First-principles data

When TaPtCoZn (F-43m) is calculated with PBEsol+DMFT (remark: not the ground state), the maximum long-time d-shell magnetic moment in the paramagnetic phase is 1.184 μ_B and the largest instantaneous d-shell magnetic moment is 1.644 μ_B.

When Zr2NbCo2 (Immm) is calculated with PBEsol+DMFT, the maximum long-time d-shell magnetic moment in the paramagnetic phase is 0.074 μ_B, the largest instantaneous d-shell magnetic moment is 1.742 μ_B and the m*/m_band is 1.128.

When Hf2CrSi2 (100) (P4/mbm) (16.0 Å thin film) is calculated with PBEsol+DMFT, the maximum long-time d-shell magnetic moment in the paramagnetic phase is 2.843 μ_B and the largest instantaneous d-shell magnetic moment is 3.276 μ_B.

We ran PBEsol+DMFT on VO2(R) and found that its maximum long-time d-shell magnetic moment in the paramagnetic phase is 0.654 μ_B, its largest instantaneous d-shell magnetic moment is 1.573 μ_B and its m*/m_band is 2.020.

When Ta2W3Mo2 (R-3m) is calculated with PBEsol+DMFT, the maximum long-time d-shell magnetic moment in the paramagnetic phase is 0.000 μ_B, the largest instantaneous d-shell magnetic moment is 1.711 μ_B and the m*/m_band is 1.022.

We ran PBEsol+DMFT on Fe3B (Pnma) and found that its maximum long-time d-shell magnetic moment in the paramagnetic phase is 1.229 μ_B, its largest instantaneous d-shell magnetic moment is 2.095 μ_B and its m*/m_band is 2.315.

We ran PBEsol+DMFT on Mn2GeSe4 (I-42m) (-0.8% axial strain in the [001] direction) and found that its maximum long-time d-shell magnetic moment in the paramagnetic phase is 4.702 μ_B and its largest instantaneous d-shell magnetic moment is 4.734 μ_B.

We ran PBEsol+DMFT on Ir2Co3 (I4/mmm) and found that its maximum long-time d-shell magnetic moment in the paramagnetic phase is 1.104 μ_B, its largest instantaneous d-shell magnetic moment is 1.705 μ_B and its m*/m_band is 2.375.